DFT-r2SCAN run on Sc4GaS3 (I4/mmm, no. 139) finished: resistivity at 300 K of a square wire 8 nm wide in r2SCAN = 51.1 μΩ cm
DFT-r2SCAN run on PbPt4Rh3O8 (R-3m) finished: resistivity at 300 K of a square wire 8 nm wide in r2SCAN = 59.4 μΩ cm